Simulation summary

Compound; Symmetry; Functional; Saturation magnetic polarisation J_s [T]; Spin polarisation at the Fermi level [%]
Sc2VNi9; P4/mmm; r2SCAN; 0.025; -47